[r2SCAN+rVV10 with HSE06 band edges] Pnma GeS(100) covered by Fm-3m BaS(100): VBO (BaS − GeS) = -0.916 eV, CBO (BaS − GeS) = 0.461 eV
[r2SCAN+rVV10 with HSE06 band edges] Fm-3m NaF(100) covered by Fm-3m NaBr(100): VBO (NaBr − NaF) = 1.96 eV, CBO (NaBr − NaF) = -1.54 eV